potassium yttrium tetrafluoride in #144 by r2SCAN meta-GGA → elastic tensor component C15 0.7 GPa
Tl2Cu2Hf3Se8 in C2/m by r2SCAN+rVV10 → elastic tensor component C46 2.9 GPa
ScPdAl4 in Cmcm by r2SCAN meta-GGA → elastic tensor component C44 54.5 GPa, elastic tensor component C55 67.7 GPa, elastic tensor component C66 57.1 GPa
PdRh2V in #123 by r2SCAN meta-GGA → elastic tensor component C11 359 GPa, elastic tensor component C12 170 GPa, elastic tensor component C13 181 GPa, elastic tensor component C33 360 GPa, elastic tensor component C44 159 GPa, elastic tensor component C66 162 GPa
YCu3Ni4O12 in Im-3 by r2SCAN+U → elastic tensor component C11 339 GPa, elastic tensor component C12 143 GPa, elastic tensor component C44 94.5 GPa
CrMoZr in #74 by r2SCAN meta-GGA → elastic tensor component C44 53.9 GPa, elastic tensor component C55 51.7 GPa, elastic tensor component C66 47.2 GPa
GaZnIr2 in #123 by r2SCAN meta-GGA → elastic tensor component C11 398 GPa, elastic tensor component C12 150 GPa, elastic tensor component C13 182 GPa, elastic tensor component C33 367 GPa, elastic tensor component C44 122 GPa, elastic tensor component C66 89.9 GPa
MgCd3Se4O12 in #2 by r2SCAN meta-GGA → elastic tensor component C11 71.9 GPa, elastic tensor component C12 34.7 GPa, elastic tensor component C13 34.3 GPa, elastic tensor component C22 87.5 GPa, elastic tensor component C23 32.6 GPa, elastic tensor component C33 81.7 GPa
VMo5Cr4 in P4/mmm by r2SCAN meta-GGA → elastic tensor component C11 442 GPa, elastic tensor component C12 128 GPa, elastic tensor component C13 130 GPa, elastic tensor component C33 447 GPa, elastic tensor component C44 82.3 GPa, elastic tensor component C66 85.9 GPa
GaCuAg2Se4 in #82 by r2SCAN meta-GGA → elastic tensor component C16 -0.7 GPa
GaZn3Y3 in #44 by r2SCAN meta-GGA → elastic tensor component C44 54.8 GPa, elastic tensor component C55 40.8 GPa, elastic tensor component C66 56.3 GPa
PdAs2F12 in #2 by r2SCAN+rVV10 → elastic tensor component C24 1.8 GPa, elastic tensor component C25 0.6 GPa, elastic tensor component C26 -1.3 GPa, elastic tensor component C34 -6.4 GPa, elastic tensor component C35 4.0 GPa, elastic tensor component C36 -3.0 GPa
Al3Fe4V in #123 by r2SCAN meta-GGA → elastic tensor component C11 262 GPa, elastic tensor component C12 45.5 GPa, elastic tensor component C13 82.8 GPa, elastic tensor component C33 220 GPa, elastic tensor component C44 134 GPa, elastic tensor component C66 129 GPa
CrV2O4 in I41/a by r2SCAN+U → elastic tensor component C16 2.0 GPa
VSbS4 in #12 by r2SCAN+rVV10 → elastic tensor component C11 40.2 GPa, elastic tensor component C12 12.5 GPa, elastic tensor component C13 36.2 GPa, elastic tensor component C22 143 GPa, elastic tensor component C23 29.7 GPa, elastic tensor component C33 111 GPa
Cd2Hg2MgSe5 in #119 by r2SCAN+rVV10 → elastic tensor component C11 77.1 GPa, elastic tensor component C12 34.4 GPa, elastic tensor component C13 47.9 GPa, elastic tensor component C33 62.0 GPa, elastic tensor component C44 21.3 GPa, elastic tensor component C66 7.9 GPa
ZnCaGe in #187 by r2SCAN meta-GGA → elastic tensor component C11 152 GPa, elastic tensor component C12 32.7 GPa, elastic tensor component C13 24.9 GPa, elastic tensor component C33 72.2 GPa, elastic tensor component C44 30.2 GPa
BaCaAs2 in P-6m2 by r2SCAN+rVV10 → elastic tensor component C11 77.6 GPa, elastic tensor component C12 33.9 GPa, elastic tensor component C13 22.9 GPa, elastic tensor component C33 82.7 GPa, elastic tensor component C44 29.2 GPa
TaFeTe2 in #14 by r2SCAN+rVV10 → elastic tensor component C44 38.9 GPa, elastic tensor component C55 32.6 GPa, elastic tensor component C66 9.9 GPa, elastic tensor component C15 -10.5 GPa, elastic tensor component C25 -5.7 GPa, elastic tensor component C35 -32.8 GPa
AuPd2W in #123 by r2SCAN meta-GGA → elastic tensor component C11 364 GPa, elastic tensor component C12 103 GPa, elastic tensor component C13 160 GPa, elastic tensor component C33 259 GPa, elastic tensor component C44 74.5 GPa, elastic tensor component C66 41.2 GPa
Ni2SbTe3 in #12 by r2SCAN meta-GGA → elastic tensor component C11 107 GPa, elastic tensor component C12 41.4 GPa, elastic tensor component C13 25.4 GPa, elastic tensor component C22 108 GPa, elastic tensor component C23 26.1 GPa, elastic tensor component C33 42.0 GPa
Sc3Se in #63 by r2SCAN meta-GGA → elastic tensor component C44 35.3 GPa, elastic tensor component C55 77.7 GPa, elastic tensor component C66 47.2 GPa
HgMgSeS in #160 by r2SCAN+rVV10 → elastic tensor component C11 81.5 GPa, elastic tensor component C12 45.0 GPa, elastic tensor component C13 39.3 GPa, elastic tensor component C33 85.3 GPa, elastic tensor component C44 13.2 GPa, elastic tensor component C14 -7.1 GPa
AlGaPt4Sc2 in #38 by r2SCAN meta-GGA → elastic tensor component C11 310 GPa, elastic tensor component C12 142 GPa, elastic tensor component C13 117 GPa, elastic tensor component C22 177 GPa, elastic tensor component C23 136 GPa, elastic tensor component C33 196 GPa
Ca3Si2O7 in P21/c by r2SCAN meta-GGA → elastic tensor component C46 -3.3 GPa
Tl2SiS3 in #2 by r2SCAN+rVV10 → elastic tensor component C24 2.3 GPa, elastic tensor component C25 -2.2 GPa, elastic tensor component C26 7.4 GPa, elastic tensor component C34 -4.3 GPa, elastic tensor component C35 2.6 GPa, elastic tensor component C36 -3.6 GPa
Ti3Te2Se2 in C2/m by r2SCAN meta-GGA → elastic tensor component C11 98.0 GPa, elastic tensor component C12 33.8 GPa, elastic tensor component C13 26.1 GPa, elastic tensor component C22 111 GPa, elastic tensor component C23 27.4 GPa, elastic tensor component C33 98.1 GPa
ullmannite-type IrSbSe in #198 by r2SCAN meta-GGA → elastic tensor component C11 292 GPa, elastic tensor component C12 67.4 GPa, elastic tensor component C44 77.7 GPa
SrNi5Ge2 in Immm by r2SCAN meta-GGA → elastic tensor component C11 167 GPa, elastic tensor component C12 84.9 GPa, elastic tensor component C13 86.0 GPa, elastic tensor component C22 242 GPa, elastic tensor component C23 63.3 GPa, elastic tensor component C33 199 GPa
C16H12CdN6O4 in #15 by r2SCAN+rVV10 → elastic tensor component C11 36.4 GPa, elastic tensor component C12 20.6 GPa, elastic tensor component C13 26.0 GPa, elastic tensor component C22 18.4 GPa, elastic tensor component C23 9.4 GPa, elastic tensor component C33 50.5 GPa
PdS2O5 in #63 by r2SCAN+rVV10 → elastic tensor component C44 24.8 GPa, elastic tensor component C55 2.0 GPa, elastic tensor component C66 3.3 GPa
Rb2O2H2SeCl4 in Cmc21 by r2SCAN meta-GGA → elastic tensor component C11 23.1 GPa, elastic tensor component C12 12.1 GPa, elastic tensor component C13 8.4 GPa, elastic tensor component C22 25.9 GPa, elastic tensor component C23 11.9 GPa, elastic tensor component C33 25.8 GPa